Calculated properties

PBEsol gives CrGaF<sub>6</sub> (chromium gallium fluoride) (No. 148) a unit-cell volume (hexagonal axes, 24 atoms) of 280.3 Å³.
r2SCAN predicts that RhPtGaAl intermetallic (No. 99) has a unit-cell volume of 55.96 Å³ and a number of formula units Z of 1.
HSE06 gives LaIrZn intermetallic (No. 187) a unit-cell volume of 65.97 Å³, a number of formula units Z of 1 and a volume per atom of 21.99 Å³.
LDA predicts that InAl<sub>2</sub>SbAs<sub>2</sub> (No. 44) has a cell volume V of 310.2 Å³ and a number of formula units Z of 2.
PBEsol predicts that zinc-blende tin monocarbide (No. 216) has a unit-cell volume (Z = 4) of 127.6 Å³.
r2SCAN predicts that Ag6ZnAl5 (C2/m) has a volume of the unit cell (24 atoms) of 387.1 Å³.
PET-OMat-S (machine-learned potential) gives Ti<sub>2</sub>RhPtAg<sub>2</sub>Al<sub>2</sub> (No. 115) a unit-cell volume of 125.9 Å³ and a number of atoms in the cell of 8.
PBEsol gives Co<sub>2</sub>NiCuIn<sub>4</sub> intermetallic (No. 25) a conventional cell volume of 120.4 Å³ and a number of atoms in the cell of 8.
PBEsol predicts that Sn2Ge2S6SeTe (Cm) has a unit cell volume of 538.8 Å³, a number of formula units Z of 2 and a volume per atom of 22.45 Å³.
r²SCAN+D3(BJ) predicts that CdSnGeO<sub>5</sub> (No. 15) has a cell volume of 402.8 Å³ and a number of formula units Z of 4.
r2SCAN predicts that GeO2 (C2/c) has a unit cell volume (36 atoms) of 482.8 Å³.
r²SCAN+rVV10 predicts that Ba<sub>2</sub>RhPd<sub>3</sub>Bi<sub>4</sub> intermetallic (No. 115) has a conventional cell volume (10 atoms) of 257.8 Å³.